[PET-MAD-S 1.6 (machine-learned potential)] CaIrIn4 (space group #51), (001)-oriented surface, d_slab = 14.9 Å: surface energy γ = 0.90 J m⁻²
[r2SCAN+U] Ba2CeSbO6 (space group C2/m): density = 6.59 g/cm³
[SG4] RuB (space group P-6m2), -2% biaxial strain in the (10-10) plane (remark: without LO-TO splitting): highest optical phonon frequency at Γ = 608 cm-1
[r²SCAN] Nd2Re3B6 (space group #15) (remark: 4f levels left out): calculated band gap Eg = 0.00 eV
[r2SCAN+rVV10] Ca4Bi2N (space group #139): mean atoms-in-molecules (AIM) charge on Ca = 1.38 e, mean atoms-in-molecules (AIM) charge on Bi = -1.80 e, mean atoms-in-molecules (AIM) charge on N = -1.94 e
[r²SCAN] Hf2NiGe2 (space group #12): C46 = 3.1 GPa
[r2SCAN + spin-orbit coupling] CoNi2PdN (space group #123): N orbital magnetic moment (spin quantization axis along a) = 0.004 μ_B
[r2SCAN+rVV10] Ba3LaS4 (space group #13), T = 600 K (remark: metallic, and in good metals electrons carry most of the heat; the lattice part leaves out scattering by electrons, so may be too high): lattice thermal conductivity κL = 3.7 W m⁻¹ K⁻¹, phonon thermal conductivity of the isotopically pure crystal = 3.7 W m⁻¹ K⁻¹, lattice thermal conductivity at a grain size of 100 nm = 2.4 W m⁻¹ K⁻¹, phonon thermal diffusivity Dph = 2.7 mm²/s, heat capacity at constant volume (Cv) = 1.35 MJ/(m³ K), heat-capacity-weighted anharmonic phonon linewidth as a percentage of frequency = 3.5
[r2SCAN+rVV10] amorphous C78H22 at 2.841 g/cm³ (remark: a learned potential made the glass): modulus of elasticity in tension = 568 GPa, mean coordination number (MCN) = 3.71, average bond length = 1.509 Å, energy of formation from the elements = 0.427 eV atom⁻¹, pressure = 20 GPa
[r²SCAN] La2Y3S4 (space group #12): imaginary part of the dielectric constant due to interband transitions at 0.5 eV = 56, imaginary part of the dielectric constant due to interband transitions at 0.75 eV = 32, imaginary part of the dielectric constant due to interband transitions at 1 eV = 27, imaginary part of the dielectric constant due to interband transitions at 1.25 eV = 19, imaginary part of the dielectric constant due to interband transitions at 1.5 eV = 14, imaginary part of the dielectric constant due to interband transitions at 2 eV = 5.7
[r2SCAN+rVV10 with HSE06 band edges] Cmc21 BaZnF4(010) on I-42d CuBS2(110): valence band discontinuity ΔEv (positive if higher in the film) = -2.99 eV, conduction band discontinuity ΔEc (positive if higher in the film) = 1.44 eV
[r²SCAN] Ti5InBi2 (space group I4/mcm): L* value = 72, CIELAB a* = 3, CIELAB b* = 0.00, C*ab = 3